DFT results

[r2SCAN with HSE06 band edges] Cu2ZnGeSe2S2 (Pmn2_1, no. 31), Li_Zn defect: ε(0/-) − Ev = 0.06 eV, Ec − ε(0/-) = 1.40 eV
[HSE] LiBO2 (I-42d, no. 122), C_O defect: ε(4+/2+) − Ev = 1.41 eV, Ec − ε(4+/2+) = 7.81 eV, ε(2+/+) − Ev = 2.43 eV, Ec − ε(2+/+) = 6.78 eV, ε(-/2-) − Ev = 6.22 eV, Ec − ε(-/2-) = 2.99 eV
[DD-RSH-CAM] Mg2TeS (P3m1, no. 156), H_i defect: ε(+/-) − Ev = 1.71 eV, Ec − ε(+/-) = 1.38 eV
[DD-RSH-CAM] Cd4BeSe5 (I-4, no. 82), Li_Be defect (remark: further charges may be stable): ε(+/-) − Ev = 0.41 eV, Ec − ε(+/-) = 2.04 eV
[r2SCAN+rVV10 with HSE06 band edges] Sc2TeSe2 (Immm, no. 71), Te_i defect: ε(0/-) − Ev = 1.17 eV, Ec − ε(0/-) = 0.17 eV, ε(-/2-) − Ev = 1.32 eV, Ec − ε(-/2-) = 0.02 eV
[r2SCAN with HSE06 band edges] AgCuIn2S4 (I-42m), Mg on In's site: ε(0/-) − Ev = 0.08 eV, Ec − ε(0/-) = 1.00 eV
[DD-RSH-CAM] MgIn2SnAs4 (I-42m, no. 121), Zr_In defect: ε(+/0) − Ev = 1.04 eV, Ec − ε(+/0) = 0.00 eV
[HSE] alpha-Li3AlF6, H_i defect: ε(+/-) − Ev = 6.78 eV, Ec − ε(+/-) = 3.92 eV